aragonite CaCO3 (Pnma) was studied in DFT (r2SCAN), where its volume of the conventional unit cell equals 224.2 Å³, its number of atoms in the cell equals 20 and its volume per atom equals 11.21 Å³.
Within rSCAN, HfRu4Zn2Ge (P4/mmm) is found to have a unit cell volume of 113.9 Å³ and a number of atoms in the cell of 8.
Within DFT (r2SCAN), EuY intermetallic (P-3m1) is found to have a volume of the conventional unit cell of 147.4 Å³ and a number of atoms in the cell of 4.
Within DFT (r2SCAN), L12 Ni3Ge is found to have a cell volume (Z = 1) of 44.14 Å³ and a volume per atom of 11.04 Å³.
KUO3I (P21/m) was studied in DFT (r2SCAN), where its volume of the unit cell equals 275.3 Å³ and its number of atoms in the cell equals 12.
Within r2SCAN+U, MnAuF6 (manganese gold fluoride) (I4/mmm) is found to have a conventional cell volume (16 atoms) of 276.6 Å³.
Within DFT (PBE), Sc2MgN2F2 (F-43m) is found to have a volume of the unit cell of 754.9 Å³ and a number of atoms in the cell of 56.
ordered InP0.5As0.5 (R3m) was studied in SevenNet-l3i5 (machine-learned potential), where its unit cell volume (hexagonal axes, 12 atoms) equals 336.4 Å³.
Within hybrid DFT (HSE06), BaBi2 intermetallic (Fd-3m) is found to have a volume of the unit cell of 871.6 Å³, a number of formula units Z of 8 and a volume per atom of 36.32 Å³.
Within B3LYP, Cs2BaCdAs2 (P-4m2) is found to have a unit cell volume (Z = 1) of 245.8 Å³ and a volume per atom of 40.97 Å³.
Within DFT (PBEsol), ZrHfO4 (zirconium hafnium oxide) (C2) is found to have a conventional cell volume of 724.4 Å³, a number of formula units Z of 4 and a volume per atom of 30.18 Å³.
Within SevenNet-0 (machine-learned potential), C14 Cr2Ti is found to have a unit cell volume (Z = 4) of 161.3 Å³.
MgZn2BaSi2O8 (P-3) was studied in DFT (r2SCAN), where its unit cell volume equals 162.7 Å³ and its number of formula units Z equals 1.
Ag2CuAl2 intermetallic (Immm) was studied in AM05, where its volume of the conventional unit cell (10 atoms) equals 152.5 Å³.
Within RPBE, La4O4SSe (P2/m) is found to have a volume of the unit cell of 209.9 Å³ and a number of formula units Z of 1.
Within GFN1-xTB (tight binding), HfV4N5 (hafnium vanadium nitride) (Immm) is found to have a conventional cell volume of 169.6 Å³, a number of formula units Z of 2 and a volume per atom of 8.482 Å³.